First-principles data

* Hf3 Rh4 Sb4 Ti1 [P-43m]: HSE06 volume of the unit cell 239.2 Å³, number of atoms in the cell 12, volume per atom 19.93 Å³
* LaCuIrGe2 [I-4m2]: PBEsol volume of the unit cell (10 atoms) 181.2 Å³
* Ge4 N4 Pt1 Zn1 [P4_2/mcm]: PBEsol volume of the unit cell 623.7 Å³, number of formula units Z 2
* SbC2N2H5F6 [P2_1/c]: r²SCAN+rVV10 volume of the unit cell (Z = 4) 676.5 Å³, volume per atom 10.57 Å³
* SiGe5Sb8 [Cc]: LDA volume of the unit cell 1654 Å³, number of formula units Z 4
* cubic Laves phase LaAl2 [Fd-3m]: r²SCAN volume of the unit cell (Z = 8) 535.4 Å³, volume per atom 22.31 Å³
* Hg6S2Te3Se [P1]: LDA volume of the unit cell 354.7 Å³, number of formula units Z 1
* Al1 Cu4 Y1 [Cmmm]: r²SCAN volume of the unit cell (12 atoms) 180.8 Å³
* Co1 Fe1 Pt2 [Fm-3m]: PET-OMat-S (machine-learned potential) (remark: not the ground state) volume of the unit cell 221.5 Å³, number of atoms in the cell 16
* Ag3 In1 Zr4 [P4/mmm]: PBEsol volume of the unit cell (Z = 1) 156.2 Å³
* Cu2 S4 Sn1 Zn1 [Fmm2]: PBEsol (remark: doubtful: it relaxed to a cell whose proportions differ from the given one's by over 8%) volume of the unit cell 621.4 Å³, number of atoms in the cell 32
* Ge1 Pb1 [F-43m]: rev-vdW-DF2 volume of the unit cell 271.1 Å³, number of formula units Z 4, volume per atom 33.89 Å³